Experimentally, InI (Cmcm) has a cohesive energy of 2.35 eV per atom. When InI (Cmcm) (structure from r2SCAN with the rVV10 vdW correction) is calculated with RPA, the crystal cohesive energy is 2.38 eV per atom.